Simulation summary

Compound  Space group  Method  Result
Y3Ag2Ga9  Immm  r²SCAN  mean Bader charge (Y) 1.61 e; mean Bader charge (Ag) -0.62 e; mean Bader charge (Ga) -0.40 e
monoclinic PdBaBr₅  C2/c  r2SCAN+rVV10  mean Bader charge (Ba) 1.60 e; mean Bader charge (Pd) 0.61 e; mean Bader charge (Br) -0.44 e